Task: estimate the DFT (r2SCAN) result for Ta2NbW2Si4 [C2/m].
Answer: unit cell volume (Z = 2) 281.7 Å³ and volume per atom 15.65 Å³

Task: estimate the PET-MAD-S 1.6 (machine-learned potential) result for monoclinic RbSnInBr₄Cl₂ [C2, monoclinic].
Answer: unit cell volume (18 atoms) 670.7 Å³

Task: estimate the DFT (r2SCAN) result for Ta10Al6B [P-31m].
Answer: unit cell volume (17 atoms) 276.9 Å³

Q: What does DFT (r2SCAN) give for tetragonal BaMg₂P₂ [I4/mmm, tetragonal]?
A: The unit cell volume (10 atoms) is 240.4 Å³.

Task: estimate the DFT (PBEsol) result for orthorhombic Ga₅As₄P [Imm2, orthorhombic].
Answer: unit cell volume 442.4 Å³ and number of formula units Z 2

Task: estimate the DFT (r2SCAN) result for KSrSb [F-43m].
Answer: unit cell volume (Z = 4) 514.2 Å³

Q: What does r²SCAN+rVV10 give for monoclinic hafnium tritelluride [P2₁/m, monoclinic]?
A: The unit cell volume (8 atoms) is 233.4 Å³.

Q: What does DFT (r2SCAN) give for rhombohedral In₃AlAs₃N [R3m, rhombohedral]?
A: The unit cell volume (hexagonal axes, Z = 3) is 563.6 Å³ and the volume per atom is 23.48 Å³.

Q: What does DFT-LDA give for D019 Ti₃Sn [P6₃/mmc, hexagonal]?
A: The unit cell volume is 135.7 Å³ and the number of formula units Z is 2.

Task: estimate the DFT (PBEsol) result for trigonal InGa₂AlAs₄ [P3m1, trigonal].
Answer: unit cell volume 192.1 Å³ and number of formula units Z 1

Q: What does r²SCAN+rVV10 give for YBiCo2Se5 [Cm]?
A: The unit cell volume is 466.9 Å³ and the number of atoms in the cell is 18.

Task: estimate the DFT (r2SCAN) result for tetragonal Mo₅Ni₄ [I4/mmm, tetragonal].
Answer: unit cell volume (Z = 2) 239.6 Å³